Simulation summary

Q: What does DFT (r2SCAN) give for monoclinic AsBaBiPd2 (P21/m)?
A: The unscreened plasma energy of free electrons is 4.00 eV, the least unscreened plasma energy over polarisations is 1.59 eV, the lowest plasmon is 10.88 eV, the plasmonic quality −ε1/ε2 at 633 nm is 0.52, the sunlight absorbed by an opaque piece is 43 % and the daylight through a 10 nm film is 50 %.